{"compound": "AgPt(SO4)2", "space_group": "C2/m", "method": "r2SCAN", "average platinum spin moment with its induced spin polarisation included [μ_B]": 1}
{"compound": "orthorhombic RbBaMnO₄", "space_group": "Pnma", "method": "r²SCAN+U", "average manganese spin moment with its induced spin polarisation included [μ_B]": 2}
{"compound": "rhombohedral Ba₂RuIrO₆", "space_group": "R3̄m", "method": "r2SCAN", "average ruthenium spin moment with its induced spin polarisation included [μ_B]": 2.64}
{"compound": "pyrochlore Gd₂Ti₂O₇", "method": "r2SCAN", "average gadolinium spin moment with its induced spin polarisation included [μ_B]": 7}
{"compound": "C18H14MnN8O4", "space_group": "P-1", "method": "r²SCAN+rVV10", "average manganese spin moment with its induced spin polarisation included [μ_B]": 5}
{"compound": "Ca2CoNb2O8", "space_group": "C2/c", "method": "r²SCAN+U", "average cobalt spin moment with its induced spin polarisation included [μ_B]": 3}
{"compound": "Li₆CoCl₈ Suzuki phase", "method": "r²SCAN+U", "average cobalt spin moment with its induced spin polarisation included [μ_B]": 3}
{"compound": "orthorhombic RbURuO₆", "space_group": "Imma", "method": "r2SCAN", "average ruthenium spin moment with its induced spin polarisation included [μ_B]": 2.46}
{"compound": "tetragonal MnGaMoO₆", "space_group": "P4₂nm", "method": "r²SCAN+U", "average manganese spin moment with its induced spin polarisation included [μ_B]": 3, "average molybdenum spin moment with its induced spin polarisation included [μ_B]": 1}
{"compound": "trigonal MgMnSnF₆", "space_group": "P312", "method": "r²SCAN+U", "average manganese spin moment with its induced spin polarisation included [μ_B]": 5}
{"compound": "EuCd2I6", "space_group": "R-3m", "method": "r²SCAN+U", "average europium spin moment with its induced spin polarisation included [μ_B]": 6.97}
{"compound": "rhombohedral Cu₃(PO₄)F₃", "space_group": "R3", "method": "r²SCAN+U", "average copper spin moment with its induced spin polarisation included [μ_B]": 1}
{"compound": "Ca2CuFeO3Se", "space_group": "P4/nmm", "method": "r2SCAN", "average iron spin moment with its induced spin polarisation included [μ_B]": 4.8}
{"compound": "SrZnCr(PO4)2", "space_group": "P-1", "method": "r²SCAN+U", "average chromium spin moment with its induced spin polarisation included [μ_B]": 4}
{"compound": "monoclinic RbAgFe₂Cl₈", "space_group": "C2/m", "method": "r²SCAN+U+rVV10", "average iron spin moment with its induced spin polarisation included [μ_B]": 5}